| Compound | Space group | Method | Remark | Result |
|---|---|---|---|---|
| cubic Cr3RuN (chromium ruthenium nitride) | Pm-3m, No. 221 | DFT-r2SCAN | - | energy above the ground-state hull 192 meV/atom; crystal binding energy relative to isolated atoms 4.46 eV per atom; DOS at the Fermi level 0.93 per eV per atom; bare linear specific-heat coefficient γ_b 10.95 mJ/(mol K²); density 7.63 g/cc |
| hexagonal Ti-Nb-Ni compound TiNbNi6 | P-6m2, No. 187 | DFT-r2SCAN | - | energy above the ground-state hull 16 meV/atom; crystal binding energy relative to isolated atoms 5.24 eV per atom; DOS at the Fermi level 0.52 per eV per atom; bare linear specific-heat coefficient γ_b 9.92 mJ/(mol K²); density 8.72 g/cc |
| tetragonal Zr9Co2P4 (zirconium cobalt phosphide) | P4/mbm, No. 127 | DFT-r2SCAN | - | energy above the ground-state hull 3 meV/atom; crystal binding energy relative to isolated atoms 5.97 eV per atom; DOS at the Fermi level 0.58 per eV per atom; bare linear specific-heat coefficient γ_b 20.6 mJ/(mol K²); density 6.57 g/cc |
| tetragonal Y8GaGe5 (yttrium gallium germanide) | I-4, No. 82 | DFT-r2SCAN | - | energy above the ground-state hull 34 meV/atom; crystal binding energy relative to isolated atoms 4.87 eV per atom; DOS at the Fermi level 0.52 per eV per atom; bare linear specific-heat coefficient γ_b 17.2 mJ/(mol K²); density 5.46 g/cc |
| monoclinic Sc5NbC4 (scandium niobium carbide) | C2/m, No. 12 | DFT-r2SCAN | - | energy above the ground-state hull 18 meV/atom; crystal binding energy relative to isolated atoms 6.35 eV per atom; DOS at the Fermi level 0.32 per eV per atom; bare linear specific-heat coefficient γ_b 7.5 mJ/(mol K²); density 4.07 g/cc |
| Ho3Pt2Ga9 | Immm | DFT-r2SCAN | 4f levels left out | energy above the ground-state hull 15 meV/atom; DOS at the Fermi level 0.27 per eV per atom; bare linear specific-heat coefficient γ_b 9.0 mJ/(mol K²); density 9.95 g/cc; formation enthalpy with spin-orbit coupling -0.749 eV per atom |
| tetragonal Ba-Au-In-Ga compound Ba2Au3In4Ga | P-4m2, No. 115 | DFT-r2SCAN | - | energy above the ground-state hull 25 meV/atom; crystal binding energy relative to isolated atoms 3.29 eV per atom; DOS at the Fermi level 0.52 per eV per atom; bare linear specific-heat coefficient γ_b 12.2 mJ/(mol K²); density 8.79 g/cc; formation enthalpy with spin-orbit coupling -0.624 eV per atom |
| rhombohedral Ba4MgIr3O12 (barium magnesium iridium oxide) | R-3m, No. 166 | DFT-r2SCAN | - | energy above the ground-state hull 0.0 meV/atom; crystal binding energy relative to isolated atoms 5.34 eV per atom; DOS at the Fermi level 0.51 per eV per atom; bare linear specific-heat coefficient γ_b 24.2 mJ/(mol K²); density 8.04 g/cc; formation enthalpy with spin-orbit coupling -2.084 eV per atom |
| tetragonal Sc-Pd-Ga compound ScPd5Ga | P4/mmm, No. 123 | DFT-r2SCAN | - | energy above the ground-state hull 47 meV/atom; crystal binding energy relative to isolated atoms 4.63 eV per atom; DOS at the Fermi level 0.37 per eV per atom; bare linear specific-heat coefficient γ_b 6.16 mJ/(mol K²); density 9.59 g/cc |
| tetragonal Ca-Sc-Cu compound CaSc2Cu3 | P4/mmm, No. 123 | DFT-r2SCAN | - | energy above the ground-state hull 37 meV/atom; crystal binding energy relative to isolated atoms 3.82 eV per atom; DOS at the Fermi level 0.67 per eV per atom; bare linear specific-heat coefficient γ_b 9.54 mJ/(mol K²); density 4.81 g/cc |
| orthorhombic La2Rh4IrB4 (lanthanum rhodium iridium boride) | Fmmm, No. 69 | DFT-r2SCAN | - | energy above the ground-state hull 0.0 meV/atom; crystal binding energy relative to isolated atoms 6.37 eV per atom; DOS at the Fermi level 0.34 per eV per atom; bare linear specific-heat coefficient γ_b 8.7 mJ/(mol K²); density 9.78 g/cc; formation enthalpy with spin-orbit coupling -0.778 eV per atom |
| monoclinic Pd-Zn compound Pd5Zn2 | C2/c, No. 15 | DFT-r2SCAN | - | energy above the ground-state hull 35 meV/atom; crystal binding energy relative to isolated atoms 3.73 eV per atom; DOS at the Fermi level 0.38 per eV per atom; bare linear specific-heat coefficient γ_b 6.30 mJ/(mol K²); density 10.86 g/cc |
| hexagonal BaAlGe (barium aluminum germanide) | P-6m2, No. 187 | DFT-r2SCAN | - | energy above the ground-state hull 0.0 meV/atom; crystal binding energy relative to isolated atoms 3.74 eV per atom; DOS at the Fermi level 0.46 per eV per atom; bare linear specific-heat coefficient γ_b 3.27 mJ/(mol K²); density 4.61 g/cc |
| tetragonal Y-V-Sn compound YVSn | P4/nmm, No. 129 | DFT-r2SCAN | - | energy above the ground-state hull 112 meV/atom; crystal binding energy relative to isolated atoms 4.48 eV per atom; DOS at the Fermi level 0.93 per eV per atom; bare linear specific-heat coefficient γ_b 6.54 mJ/(mol K²); density 6.12 g/cc; formation enthalpy with spin-orbit coupling -0.464 eV per atom |
| Mg3AuZn8 | R3m | DFT-r2SCAN | - | energy above the ground-state hull 33 meV/atom; crystal binding energy relative to isolated atoms 1.86 eV per atom; DOS at the Fermi level 0.24 per eV per atom; bare linear specific-heat coefficient γ_b 6.7 mJ/(mol K²); density 7.03 g/cc; formation enthalpy with spin-orbit coupling -0.163 eV per atom |
| tetragonal SrCuAl2Si (strontium copper aluminum silicide) | I4mm, No. 107 | DFT-r2SCAN | - | energy above the ground-state hull 0.0 meV/atom; crystal binding energy relative to isolated atoms 3.91 eV per atom; DOS at the Fermi level 0.24 per eV per atom; bare linear specific-heat coefficient γ_b 2.80 mJ/(mol K²); density 4.07 g/cc |